Calculated properties

| formula | symmetry | theory | remark | result |
|---|---|---|---|---|
| TiFe₂Ir | P4/mmm | r²SCAN | - | conventional cell volume (Z = 1) 53.80 Å³ |
| Y₃Zn₂Ga | P4/mmm | HSEsol | - | volume of the unit cell 133.6 Å³; number of atoms in the cell 6; volume per atom 22.27 Å³ |
| HfSnPtS₆ | P3̄1c | r2SCAN+rVV10 | - | cell volume (Z = 2) 397.2 Å³ |
| ScMnGe | P4/nmm | r²SCAN | - | volume of the unit cell (Z = 2) 104.7 Å³ |
| LaLuO3 | P-6m2 | r2SCAN+D3(BJ) | - | unit cell volume 99.23 Å³; number of formula units Z 1; volume per atom 19.85 Å³ |
| SrLuCuTe₃ | Cmcm | r2SCAN+rVV10 | - | unit-cell volume (Z = 4) 687.1 Å³; volume per atom 28.63 Å³ |
| Cs₂MnS₂ | Ibam | r²SCAN | - | volume of the unit cell (Z = 4) 658.0 Å³ |
| Bi₂ScFeO₆ | R3 | SevenNet-0 (machine-learned potential) | - | unit cell volume (hexagonal axes, Z = 3) 403.5 Å³ |
| SnGe₃Si₆ | Imm2 | r2SCAN+rVV10 | - | conventional cell volume 439.4 Å³; number of atoms in the cell 20 |
| LuSi | Cmcm | GGA-PBE | - | unit cell volume (Z = 4) 160.7 Å³ |
| PSeCl | P21/c | HSE06+D3 | - | cell volume V (12 atoms) 309.0 Å³ |
| BaAg2S2 | P-3m1 | AM05 | - | unit cell volume (5 atoms) 115.1 Å³; volume per atom 23.02 Å³ |
| Dy5Ni2Sb | I4/mcm | r²SCAN | - | unit-cell volume 766.1 Å³; number of atoms in the cell 32 |
| TiBrCl2 | P1 | r2SCAN+D3(BJ) | - | unit cell volume 199.6 Å³; number of atoms in the cell 8 |
| CsNdTe₂ | R3̄m | GGA-PBEsol | not the ground state | unit-cell volume (hexagonal axes) 480.4 Å³; number of atoms in the cell 12 |
| Ba3Pd3GaSi2Ge6 | Fmm2 | GGA-PBEsol | - | unit cell volume 1249 Å³; number of atoms in the cell 60 |
| Li₂TeBr₆ | R3̄ | vdW-DF-cx | - | volume of the unit cell (hexagonal axes, 27 atoms) 716.5 Å³ |
| Mg₂Zn₃S₄Se | R3m | GGA-PBEsol | - | unit cell volume (hexagonal axes) 634.6 Å³; number of formula units Z 3; volume per atom 21.15 Å³ |
| Li₄CaAs₂ | R3̄m | PET-OMat-S+D3(BJ) (machine-learned potential) | - | unit cell volume (hexagonal axes) 353.3 Å³; number of atoms in the cell 21 |
| Cu | R-3m | PET-OMAD-S (machine-learned potential) | - | cell volume V (hexagonal axes) 102.0 Å³; number of atoms in the cell 9 |
| TaAs₂ | P1̄ | GGA-PBEsol | - | volume of the conventional unit cell 106.2 Å³; number of formula units Z 2 |
| BaSrCa₂Zn₂N₄ | Amm2 | PET-MAD-S 1.6 (machine-learned potential) | - | cell volume 372.4 Å³; number of formula units Z 2 |
| HfZrMoAu | F4̄3m | GGA-PBEsol | - | cell volume (16 atoms) 293.2 Å³ |
| AlHS2 | Pmn21 | r²SCAN | - | volume of the conventional unit cell 139.0 Å³; number of atoms in the cell 8; volume per atom 17.37 Å³ |
| SbBS | R3̄m | r2SCAN+rVV10 | - | volume of the conventional unit cell (hexagonal axes, 18 atoms) 318.1 Å³ |
| La₃Sb₂Te | P3̄m1 | SG4 | - | conventional cell volume 198.6 Å³; number of formula units Z 1 |
| Bi3SBr7 | P3m1 | r2SCAN+D4 | - | unit cell volume (11 atoms) 374.2 Å³ |
| Mg₂Sn₂As₃P | C2 | r2SCAN+rVV10 | - | volume of the conventional unit cell 426.9 Å³; number of formula units Z 2; volume per atom 26.68 Å³ |
| CaYSe2 | P4/mmm | r²SCAN | - | unit cell volume (Z = 1) 98.77 Å³ |
| BiNbO4 | C2/c | SevenNet-l3i5 (machine-learned potential) | - | unit cell volume 329.5 Å³; number of formula units Z 4; volume per atom 13.73 Å³ |
| HgBeTe₂ | P4̄m2 | r2SCAN+rVV10 | - | cell volume V 112.2 Å³; number of formula units Z 1 |
| La₁₂AuTa₃O₂₈ | P2/m | r2SCANh | - | unit cell volume (Z = 1) 654.7 Å³ |